DFT results

Within PBEsol+D3(BJ), epsilon1-Cu3Ge (space group Pmmn, No. 59) (biaxial ε∥ = +2%, (010) plane) is found to have a theoretical band gap of 0.00 eV. Within r²SCAN+rVV10, C10H14MgN4O8 (space group P-1) is found to have a bulk modulus of 21 GPa. Y8Si3PTe3 (space group R-3m) was studied in r²SCAN+rVV10, where its interband ε2 (0.5 eV) equals 18, its interband ε2 (0.75 eV) equals 10, its interband ε2 (1 eV) equals 7.7, its interband ε2 (1.25 eV) equals 10, its interband ε2 (1.5 eV) equals 12 and its interband ε2 (2 eV) equals 12. Within DFT (r2SCAN), Mn3Ni3S8 (space group R-3m, No. 166) is found to have a log moment slope with log volume of 2.04 and a hydrostatic bulk modulus of 72.8 GPa. GaNi2Ho6 (space group Immm, No. 71) was studied in DFT (r2SCAN), where its unscreened plasma energy of free electrons equals 1.84 eV, its least unscreened plasma energy over polarisations equals 1.57 eV, its lowest plasmon equals 13.41 eV, its plasmonic quality −ε1/ε2 at 633 nm equals 0.19, its sunlight absorbed by an opaque piece equals 42 % and its daylight through a 10 nm film equals 26 %. antiperovskite Sr3GeO (space group Pnma, No. 62) was studied in r²SCAN+rVV10, where its highest phonon frequency equals 371 cm-1, its mean phonon frequency equals 153 cm-1, its Debye temperature of the mean phonon frequency equals 294 K, its widest phonon gap equals 42 cm-1, its zero point energy equals 28.5 meV/atom and its isochoric specific heat at 298 K equals 0.335 J/(g K). Within DFT (r2SCAN), NaNpO5C (space group Pmn21, No. 31) is found to have a magnetisation of 0.21 T. Within DFT (PBEsol), NaBa2O6Br (space group Fm-3m) is found to have a Poisson's ratio (Hill average) of 0.258, a longitudinal speed of sound in a polycrystal of 5.249 km/s, a transverse speed of sound in a polycrystal of 2.999 km/s and an elastic Debye temperature of 416.2 K. CuRh2La2 (space group C2/c, No. 15) was studied in DFT (r2SCAN), where its field gradient Vzz (Cu) equals -4.47 ×10²¹ V/m², its field gradient's asymmetry (Cu) equals 0.60, its quadrupole coupling size (Cu) equals 23.8 MHz and its highest NQR line (Cu) equals 12.6 MHz. Within r²SCAN+rVV10, SrTl2O2 (space group R-3m, No. 166) is found to have an energy of formation of -1.66 eV per atom. Within r²SCAN+rVV10 with HSE06 band edges, Ti2AlN (0001) on a MnS (100) substrate (remark: this method failed a lab check: a barrier's change between two metals on one substrate) is found to have an electron barrier of 0.759 eV and a hole barrier of 2.06 eV. ZnOs3Ta2Zr2 (space group R-3m, No. 166) was studied in DFT (r2SCAN), where its energy of formation equals -0.38 eV per atom. Within DFT (r2SCAN), Cu2Ni3La (space group P6/mmm, No. 191) is found to have a bulk modulus of 136 GPa. Within r²SCAN+rVV10, ZnYCsTe3 (space group Cmcm, No. 63) is found to have a static permittivity of 11.2. PtSi (101)/PbS (111) was studied in r²SCAN+rVV10, where its shortest distance across equals 2.43 Å. Within DFT (PBEsol), Y2Fe2CSi2 (space group C2/m) (at 6 GPa) (remark: without LO-TO splitting) is found to have a top optical phonon of 905 cm⁻¹.